Compound & Symmetry & Case & Functional & Remark & Result & measured \\
\hline
IrO$_6$Ru$_2$ & P321 & - & DFT (r2SCAN) & - & calculated bandgap 0.0 eV & - \\
Mg$_4$O$_5$V & I4/m & - & r2SCAN+U & - & maximum sphere-projected spin moment 2.20 Bohr magnetons & - \\
Ag$_3$Al$_3$Mg & R$\bar{3}$ & - & DFT (r2SCAN) & - & formation energy from the elements -0.1 eV atom⁻¹ & - \\
MoSi$_2$/Si(001), with Pt segregation & - & - & r2SCAN with HSE06 band edges & this method failed its lab check & Schottky barrier height for electrons 0.57 eV; Schottky barrier height for holes 0.55 eV & - \\
NaPaSe$_4$Tl$_2$ & P2/m & - & r2SCAN+rVV10 shifted to the HSE06 gap & - & calculated absorption threshold measured from the band-gap energy 0.93 eV; direct absorption edge (α = 10 μm⁻¹) 2.88 eV; direct-transition absorption coefficient α(589 nm) 0.14 per μm; maximum theoretical PV efficiency for a 0.5-micrometer-thick absorber (direct absorption only) 9.7 % & - \\
thortveitite-type Mg$_2$O$_7$P$_2$ & - & (110)-oriented surface, 2 O termination above Mg, from the bulk band edges & DFT (r2SCAN) & - & surface electron affinity χ 1.4 eV & - \\
AuBa$_2$Zn$_3$ & Fmmm & - & DFT (r2SCAN) & - & G 10.3 GPa; Young's modulus 28.4 GPa; Poisson's ratio σ 0.37; density ρ 6.59 g/cm3; modulus of hydrostatic compression 36.2 GPa; A$_U$ 0.38 & - \\
L10 AlMn & - & +1% [100] uniaxial strain & DFT (LDA) & - & lowest optical-branch frequency at the BZ center (negative for an imaginary mode) 318.0 1/cm & - \\
TiSi$_2$(010) [Fddd]/cubic CuI(110) interface & - & - & r2SCAN+rVV10 & this method failed a lab check: work of separation & work of interfacial separation 1.07 J/m² & - \\
CoNi$_5$Te$_{12}$ & C2/m & - & r2SCAN+rVV10 & - & d$_{NN}$(Co–Te) 2.53 Å; d$_{NN}$(Ni–Te) 2.56 Å & - \\
C26H22N2O10S2 & P-1 & - & r2SCAN+rVV10 & - & electron density-of-states effective mass 12 m₀; effective DOS N$_c$ (T = 300 K) 1e+21 per cm³; gap to the next-higher conduction band 1.12 eV; m$_h$* 6.9 m₀; hole density-of-states effective mass 5.9 m₀; N$_v$ at 300 K 3.6e+20 per cm³ & - \\
AsPdSr & P6$_3$/mmc & (11$\bar{2}$0)-oriented surface, slab thickness = 8.5 Å & hybrid DFT (HSE06) & - & workfunction 3.8 eV & - \\
CaSiAs2 & I-42d & - & DFT (r2SCAN) & - & average electron effective mass 0.46 m₀ & - \\
alpha-Co$_2$Si & - & - & DFT (r2SCAN) & - & rms vibrational amplitude of cobalt along a single axis at T = 298 K 0.062 Å; rms vibrational amplitude of silicon along a single axis at T = 298 K 0.069 Å & - \\
AsFeGeO & P4/nmm & - & r2SCAN+rVV10 & - & d$_{NN}$(Fe–O) 2.06 Å; d$_{NN}$(Ge–As) 2.54 Å & - \\
Mo$_3$PdV$_4$ & P4/mmm & - & DFT (r2SCAN) & - & formation energy from the elements -0.1 eV atom⁻¹ & - \\
V & Im-3m & - & DFT (r2SCAN) & - & density ρ 6.38 g/cm3; energy relative to competing phases 0 meV atom⁻¹; cohesive energy 4.67 eV atom⁻¹; density of states at the Fermi level 1.67 per eV per atom & density = 6110 kg/m³, or 6.11 g/cm³ (cubic, 298 K), cohesive energy = 5.31 eV per atom (tabulated as surface binding energy, taken equal to cohesive energy) \\
CsMnRuO6 & P-31m & - & PET-OMat-S (machine-learned potential) & - & V/N 17 Å³/atom & - \\
GaLu$_2$ & I4/mmm & - & AM05 & - & V/N 23 Å³/atom & - \\
AuCsH$_4$ & C2/c & - & r2SCAN + spin-orbit coupling & - & valence-band spin-splitting energy 0.00 meV; α (VB spin splitting) 0.00 eV Å; conduction band spin-splitting energy 0.00 meV; conduction-band spin-splitting constant α 0.00 eV Å & - \\
AmBa$_4$O$_5$ & I4 & - & DFT (r2SCAN) & - & 2p-projected electron count per O site in the occupied bands 5.2; O 2p-band center vs. E$_F$ (occupied states) -3.86 eV & - \\
Sm2NiGa9Ge2 & P4/nmm & - & DFT (r2SCAN) & - & hyperbolic spectral bandwidth Δ(ħω) 0.00 eV; average interband dielectric loss factor ε″ over the 800–2500 nm band 59 & - \\
AgRb$_2$S$_4$Sb & P2$_1$/c & - & hybrid DFT (HSE06) & - & calculated bandgap 2.6 eV & - \\
cubic CdS(110) on a tetragonal ZnSnAs$_2$(110) substrate & - & - & r2SCAN+rVV10 with HSE06 band edges & not checked against measurements & valence band discontinuity ΔE$_v$ (positive if higher in the film) -1.42 eV; conduction band discontinuity ΔE$_c$ (positive if higher in the film) 0.05 eV & - \\